1. Mg2Ge3O8 in C2/m: derived from HSE06, and from the study of self-trapping (r2SCAN+rVV10, with the carrier's self-interaction removed), with any spin-orbit correction calculated energy gap, corrected for any spin-orbit coupling, minus the depth of the self-trapped hole (STH) state measured from the VBM 3.17 eV